monoclinic CsCu₂ICl₂ (space group P2₁/m) was studied in HSEsol, where its unit cell volume equals 341.3 Å³ and its number of atoms in the cell equals 12.
Within r2SCAN, rhombohedral In₂Al₃N₃P₂ (space group R3m) is found to have a unit cell volume (hexagonal axes, Z = 3) of 478.6 Å³.